First-principles data

- tetragonal As2BaSi2 (space group P42mc), at 300 kelvin: r2SCAN+rVV10 50% quantile of the κL-weighted phonon frequency distribution 31 1/cm, 90% quantile of the κL-weighted phonon frequency distribution 107 1/cm
- phenakite-type Li2O4Se, at 300 kelvin: r²SCAN 50% quantile of the κL-weighted phonon frequency distribution 45 1/cm, 90% quantile of the κL-weighted phonon frequency distribution 110 1/cm
- rhombohedral O12TeTl6 (space group R-3), at 300 kelvin: r²SCAN 50% quantile of the κL-weighted phonon frequency distribution 36 1/cm, 90% quantile of the κL-weighted phonon frequency distribution 136 1/cm
- double perovskite LuO6RuSr2, at 600 kelvin: r²SCAN 50% quantile of the κL-weighted phonon frequency distribution 61 1/cm, 90% quantile of the κL-weighted phonon frequency distribution 188 1/cm
- La2SiO5 (space group C2/c), at 600 K: r²SCAN 50% quantile of the κL-weighted phonon frequency distribution 38 1/cm, 90% quantile of the κL-weighted phonon frequency distribution 378 1/cm
- GaAl3N4 (space group P-43m), at 600 K: r²SCAN 50% quantile of the κL-weighted phonon frequency distribution 142 1/cm, 90% quantile of the κL-weighted phonon frequency distribution 348 1/cm
- Ti4GeSi7 (space group P-1), at 300 K: r²SCAN 50% quantile of the κL-weighted phonon frequency distribution 105 1/cm, 90% quantile of the κL-weighted phonon frequency distribution 270 1/cm
- Zn2SnTe4 (space group P-42m), at 300 K: r2SCAN+rVV10 50% quantile of the κL-weighted phonon frequency distribution 34 1/cm, 90% quantile of the κL-weighted phonon frequency distribution 64 1/cm